Task: estimate the optB88-vdW result for Pd4Ni2Ge3 (Amm2).
Answer: conventional cell volume 261.9 Å³ and number of atoms in the cell 18